According to r2SCAN+D3(BJ), SnGe₃S₂Se₆ (space group Pm) has a unit-cell volume of 276.5 Å³, a number of formula units Z of 1 and a volume per atom of 23.04 Å³. At the PET-OMat-S (machine-learned potential) level, Lu₂IrCo intermetallic (space group P4/mmm) shows a volume of the conventional unit cell (4 atoms) of 72.84 Å³. According to DFT-r2SCAN, BaCaZn (space group P21/m) has a unit cell volume of 235.0 Å³, a number of atoms in the cell of 6 and a volume per atom of 39.17 Å³. According to HISS, WNbRuNi intermetallic (space group Pmmm) has a unit cell volume (4 atoms) of 56.30 Å³. At the r2SCAN+D3(BJ)-ATM level, SrAlInSnO₆ (space group R3) shows a conventional cell volume (hexagonal axes, 30 atoms) of 362.9 Å³. At the PBE+rVV10L level, hafnium zirconium selenide (HfZrSe₄) (space group P4/mmm) shows a conventional cell volume of 140.6 Å³ and a number of formula units Z of 1. At the r2SCAN+D3(BJ)-ATM level, C₁₀H₅ClO₃ (space group P1̄) shows a cell volume (Z = 2) of 410.1 Å³. According to WC, MgZrCo₂ intermetallic (space group Fm3̄m) has a volume of the conventional unit cell (Z = 4) of 226.8 Å³. According to DFT-PBE, naquite (FeSi) has a volume of the conventional unit cell of 88.00 Å³, a number of atoms in the cell of 8 and a volume per atom of 11.00 Å³. According to DFT-PBEsol, IrRhPt₆ intermetallic (space group P6̄m2) has a unit cell volume (8 atoms) of 118.4 Å³. At the DFT-HSE06 level, zirconium titanium silicide (ZrTiSi₂) (space group Pmc2₁) shows a cell volume V of 129.0 Å³ and a number of formula units Z of 2. At the DFT (LDA) level, SrAl2Si2 (space group P-3m1) shows a conventional cell volume of 108.2 Å³ and a number of atoms in the cell of 5. At the MACE-MPA-0 (machine-learned potential) level, strontium scandium niobium sulfide (Sr₄ScNbS₈) (space group C2/m) shows a unit cell volume (28 atoms) of 721.4 Å³. According to SevenNet-l3i5 (machine-learned potential), Hf2ZrNbN4 (space group I-4m2) has a volume of the conventional unit cell of 186.6 Å³ and a number of atoms in the cell of 16. At the DFT-PBEsol level, manganese titanium oxide (MnTi₂O₄) (space group Fd3̄m) shows a unit cell volume (Z = 8) of 606.6 Å³ and a volume per atom of 10.83 Å³. At the DFT-r2SCAN level, CrOCl (space group Pmmn) shows a unit cell volume of 99.36 Å³, a number of formula units Z of 2 and a volume per atom of 16.56 Å³. According to DFT-PBEsol, SbNbO₄ (space group Cmmm) has a volume of the conventional unit cell of 158.9 Å³ and a number of formula units Z of 2. At the MACE-MPA-0 (machine-learned potential) level, YAuOSe (space group R3m) shows a unit cell volume (hexagonal axes, 12 atoms) of 238.2 Å³. At the DFT-r2SCAN level, ScIr₂Ga intermetallic (space group Fm3̄m) shows a unit cell volume (Z = 4) of 239.9 Å³. At the DFT-r2SCAN level, Sc₃TiTa₂ intermetallic (space group P4mm) shows a volume of the conventional unit cell (Z = 1) of 129.0 Å³. According to PBE+U, Gd₃Au₄Zn₇ intermetallic (space group Immm) has a volume of the conventional unit cell (28 atoms) of 540.7 Å³. According to DFT-r2SCAN, hafnium titanium nitride (Hf₃TiN₂) (space group Amm2) has a unit cell volume of 175.2 Å³, a number of atoms in the cell of 12 and a volume per atom of 14.60 Å³. At the PET-OMAD-S (machine-learned potential) level, yttrium indium aluminum arsenide (YInAl₂As₄) (space group P4/mmm) shows a unit cell volume of 169.1 Å³ and a number of formula units Z of 1. According to r2SCAN0, Ga₄Al₃NP₆ (space group R3m) has a conventional cell volume (hexagonal axes) of 786.1 Å³, a number of atoms in the cell of 42 and a volume per atom of 18.72 Å³. At the DFT (LDA) level, platinum copper antimonide (PtCuSb₂) (space group P3̄m1) shows a volume of the unit cell of 77.50 Å³, a number of formula units Z of 1 and a volume per atom of 19.38 Å³. According to DFT-r2SCAN, rhodium aluminum germanide (RhAlGe) (space group P2₁/m) has a conventional cell volume (Z = 2) of 99.06 Å³. According to DFT-r2SCAN, gadolinium indium oxide (GdInO₂) (space group P3̄m1) has a volume of the conventional unit cell (Z = 20) of 1342 Å³. At the HSE06+D3 level, beryllium sulfide (BeS) (space group P4/nmm) shows a unit cell volume (4 atoms) of 64.00 Å³. According to PET-OMAD-S (machine-learned potential), ZrTa6C7 (space group R-3m) has a unit cell volume (hexagonal axes, 42 atoms) of 468.4 Å³. According to DFT-r2SCAN, barium strontium silver oxide (BaSr₂Ag₃O₆) (space group C2/m) has a volume of the conventional unit cell (Z = 2) of 371.5 Å³. At the DFT-PBEsol level, cuprite Cu₂O shows a volume of the conventional unit cell of 75.79 Å³ and a number of atoms in the cell of 6. According to r2SCANh, BaSi2-type BaGe₂ has a cell volume V (Z = 8) of 734.9 Å³.